With hybrid DFT (HSE06), we obtain for Li incorporated on the Be sublattice in alpha-BeCl2 (remark: further charges may be stable) a (0/1-) CTL above the VBM of 1.61 eV and a (0/1-) CTL below the CBM of 6.24 eV.

With PBE0, we obtain for C incorporated on the O sublattice in monoclinic HfO2 (remark: the host may rearrange around C_O(+6); C_O(+6) may not be converged) a (6+/4+) CTL above the VBM of 2.44 eV.